Simulation summary

Formula  Symmetry  Theory  Highest polar longitudinal frequency [cm-1]
orthorhombic Li<sub>3</sub>GaSiO<sub>5</sub>  #33  r2SCAN  1080
orthorhombic ordered CdTe<sub>0.75</sub>S<sub>0.25</sub>  #31  r2SCAN and r2SCAN+rVV10  279
cubic Hf<sub>3</sub>GeO<sub>8</sub>  #215  r2SCAN  771
hexagonal LaMg<sub>2</sub>ZnP<sub>3</sub>  #194  r2SCAN  423
orthorhombic BaSrMnTe<sub>3</sub>  #63  r2SCAN+rVV10 and PBEsol+U  203
FeTiO3  P1  r2SCAN+U and HSE06  777
4H-SnS<sub>2</sub>  -  r2SCAN and r2SCAN+rVV10  359
cinnabar (HgS)  #154  r2SCAN and r2SCAN+rVV10  358
NdP5  P21/m  r2SCAN  479
BaCo2V2O8  R-3  r2SCAN+U and HSE06  965
monoclinic SrCF  #12  r2SCAN  374
rhombohedral CaIn<sub>2</sub>SnO<sub>6</sub>  #146  r2SCAN  633
monoclinic LaVOS<sub>2</sub>  #12  r2SCAN+U and PBEsol+U  537
monoclinic ordered RuAs<sub>1.5</sub>P<sub>0.5</sub>  #6  r2SCAN  427
monoclinic Cu<sub>2</sub>SnF<sub>8</sub>  #12  r2SCAN and HSE06  655
orthorhombic KCu<sub>2</sub>TaSe<sub>4</sub>  #40  r2SCAN and r2SCAN+rVV10  297